Simulation summary

Compound & Space group & Functional & Result \\
\hline
Ca(HSO$_4$)$_2$·H$_2$O & C2/c, monoclinic & r2SCAN+rVV10 & cell volume V 752.6 Å³; number of atoms in the cell 64; volume per atom 11.76 Å³ \\
HgScRbBr$_6$ & P312, trigonal & r2SCAN+D3(BJ) & unit cell volume (Z = 1) 319.1 Å³ \\
ZrF$_4$·3H$_2$O & P$\bar{1}$, triclinic & r2SCAN+rVV10 & cell volume V (Z = 2) 249.5 Å³ \\
SnZn$_3$Ti$_2$ & P$\bar{6}$2m, hexagonal & r²SCAN & unit cell volume 104.8 Å³; number of atoms in the cell 6 \\
CuAu$_5$ & Amm2, orthorhombic & EAM (force field) & volume of the conventional unit cell (12 atoms) 194.8 Å³; volume per atom 16.24 Å³ \\
NiFe$_7$ & Im$\bar{3}$m, cubic & EAM (force field) & cell volume V 187.3 Å³; number of formula units Z 2 \\
Rh$_2$ZrLa & P4/mmm, tetragonal & r²SCAN & unit-cell volume 80.56 Å³; number of formula units Z 1 \\
AuBaSi$_3$ & I4mm, tetragonal & OFR2 & conventional cell volume 202.3 Å³; number of atoms in the cell 10 \\
α-scandium & - & MACE-MPA-0 (machine-learned potential) & cell volume V (2 atoms) 48.63 Å³ \\
GaAlCd$_2$As$_2$S$_2$ & Pm, monoclinic & SevenNet-0 (machine-learned potential) & conventional cell volume 196.7 Å³; number of formula units Z 1 \\
Co$_4$Mn$_3$Si & I4/mmm, tetragonal & optPBE-vdW & volume of the conventional unit cell (16 atoms) 183.1 Å³ \\
InAlAu$_4$Sc$_6$ & I4/mmm, tetragonal & GGA-PBEsol & unit cell volume (24 atoms) 466.2 Å³ \\